| formula | space group | method | result |
|---|---|---|---|
| tetragonal Sn2Te3 | P4/nmm | r2SCAN+rVV10 | volume of the conventional unit cell 316.8 Å³; number of formula units Z 2; volume per atom 31.68 Å³ |
| monoclinic GaInZn | C2/m | PBEsol | unit cell volume 231.7 Å³; number of atoms in the cell 12 |
| monoclinic AlGa2O6Sc | C2/c | PBEsol | volume of the unit cell (40 atoms) 429.4 Å³ |
| Pt4Ge4Te3S | R3 | PET-MAD-S 1.6 (machine-learned potential) | cell volume V (hexagonal axes) 719.7 Å³; number of atoms in the cell 36; volume per atom 19.99 Å³ |
| hexagonal AsAuCa | P6_3mc | SevenNet-l3i5 (machine-learned potential) | unit cell volume (Z = 2) 137.3 Å³; volume per atom 22.88 Å³ |
| monoclinic Al3In5Te8 | C2 | PET-OMat-S (machine-learned potential) | volume of the conventional unit cell 1035 Å³; number of formula units Z 2; volume per atom 32.34 Å³ |
| tetragonal Cu2MgO2Se2Sr2 | I4/mmm | PBEsol | cell volume V (18 atoms) 293.2 Å³ |
| D0c AlPt3 | - | PBEsol | unit cell volume 232.2 Å³; number of atoms in the cell 16 |
| 3C-CSi | F-43m | RPBE | unit cell volume 85.81 Å³; number of formula units Z 4 |
| tetragonal In2La5Th | P4/mmm | r2SCAN+rVV10 | unit cell volume (Z = 1) 253.0 Å³ |
| tetragonal Co2Li2Na4O5 | P4_2/mnm | r2SCAN+U | unit cell volume 349.4 Å³; number of formula units Z 2 |
| rhombohedral CCrSiV | R3m | PET-OMat-S (machine-learned potential) | cell volume V (hexagonal axes, 12 atoms) 133.7 Å³ |